DFT results

compound; space group; functional; remark; result
Ag2Al2SeS3; C2; HSE06 hybrid DFT; -; "volume of the conventional unit cell 355.1 Å³; number of formula units Z 2"
Cd2Zn2S3Te; P3m1; PET-OMat-S (machine-learned potential); -; "unit cell volume 202.3 Å³; number of formula units Z 1"
monoclinic intermetallic CrNi₂Pd₆; C2/m; r2SCAN meta-GGA; -; "unit cell volume 253.3 Å³; number of formula units Z 2"
orthorhombic Na₂ZnBr₄ (sodium zinc bromide); Cmmm; BEEF-vdW; -; unit cell volume (14 atoms) 409.9 Å³
orthorhombic CdZn₄SeTe₄; Imm2; MACE-MPA-0 (machine-learned potential); -; "volume of the unit cell 595.2 Å³; number of formula units Z 2"
triclinic In₁₁TiMo₁₂O₄₈ (indium titanium molybdenum oxide); P1; r2SCAN+U; -; "unit cell volume 861.8 Å³; number of atoms in the cell 72; volume per atom 11.97 Å³"
monoclinic Zr₃HfSi₄ (zirconium hafnium silicide); Pm; HSE06 hybrid DFT; -; conventional cell volume (8 atoms) 138.9 Å³
BaPdZnIn; R3m; DFT (PBEsol); -; cell volume V (hexagonal axes, Z = 3) 311.0 Å³
In4P3Sb; R3m; r2SCAN meta-GGA; -; "conventional cell volume (hexagonal axes) 671.2 Å³; number of formula units Z 3"
monoclinic Hf₃ZrS₈ (hafnium zirconium sulfide); P2/m; PET-OMat-S+D3(BJ) (machine-learned potential); -; "cell volume (12 atoms) 259.0 Å³; volume per atom 21.58 Å³"
tetragonal intermetallic NiCo₂Ag; P4/mmm; EAM (force field); -; "conventional cell volume 51.49 Å³; number of atoms in the cell 4"
monoclinic Sr₂BeSi₂O₇; C2/c; r2SCAN meta-GGA; -; "unit-cell volume 595.2 Å³; number of atoms in the cell 48"
gamma-TiAl; P4/mmm; HSE03; -; "conventional cell volume (Z = 1) 32.10 Å³; volume per atom 16.05 Å³"
tetragonal Pb₂RuTaO₆ (lead ruthenium tantalum oxide); P4/mmm; SevenNet-l3i5 (machine-learned potential); -; volume of the unit cell (Z = 1) 133.2 Å³
cubic AlPb₂TaO₆ (aluminum lead tantalum oxide); Fm-3m; MACE-MPA-0 (machine-learned potential); -; "conventional cell volume (40 atoms) 501.7 Å³; volume per atom 12.54 Å³"
In4PAs2Sb; Amm2; DFT (PBE); -; "unit cell volume 487.4 Å³; number of atoms in the cell 16"
rock-salt HfC; Fm-3m; r2SCAN+SOC; -; volume of the conventional unit cell (Z = 4) 99.67 Å³
tetragonal SnSi₄Ge₅; I-4m2; SevenNet-0 (machine-learned potential); -; "unit cell volume (20 atoms) 463.5 Å³; volume per atom 23.17 Å³"
hexagonal intermetallic Mg₃Pt₂ZnGa₃; P-62m; HSE06 hybrid DFT; -; "cell volume 147.6 Å³; number of atoms in the cell 9"
Ta2WPtSi4; Pm; PET-OMat-S (machine-learned potential); -; "unit cell volume 121.1 Å³; number of formula units Z 1; volume per atom 15.14 Å³"
ZrGe2SiO8; Pmmm; AM05; -; "volume of the unit cell 122.1 Å³; number of atoms in the cell 12"
hexagonal BiMgCdAlTe₂; P6₃mc; r2SCAN+rVV10; -; volume of the unit cell (12 atoms) 398.3 Å³
monoclinic GaAl₃As₂P₂; C2; HSE06 hybrid DFT; -; unit cell volume (16 atoms) 346.6 Å³
rhombohedral InZrS₂ (indium zirconium sulfide); R-3m; r2SCAN meta-GGA; -; "volume of the unit cell (hexagonal axes) 298.1 Å³; number of atoms in the cell 12"
monoclinic intermetallic Zr₄PtZn; C2/m; MACE-MPA-0 (machine-learned potential); -; volume of the conventional unit cell (12 atoms) 242.0 Å³
tetragonal ZnCdSn₂Sb₄ (zinc cadmium tin antimonide); I-4; DFT (PBEsol); -; "unit cell volume 522.3 Å³; number of formula units Z 2; volume per atom 32.65 Å³"
GaAlPN; Pmm2; TM; doubtful: the cell isn't fully relaxed; unit cell volume (4 atoms) 60.02 Å³
NaAlS2; Pna21; r2SCANh; -; "volume of the unit cell 365.0 Å³; number of formula units Z 4"
hexagonal Li₂CuAs (lithium copper arsenide); P6₃/mmc; DFT (PBE); -; "unit cell volume 120.9 Å³; number of formula units Z 2"
monoclinic BaScLiTe₃ (barium scandium lithium telluride); P2₁/m; HSE06 hybrid DFT; -; volume of the unit cell (Z = 2) 377.8 Å³
orthorhombic Cu₂Au₃Ge (copper gold germanide); Cmmm; r2SCAN meta-GGA; -; cell volume (Z = 2) 186.4 Å³
tetragonal AlPO₄; I-4; r2SCAN meta-GGA; -; "conventional cell volume 184.1 Å³; number of atoms in the cell 12; volume per atom 15.34 Å³"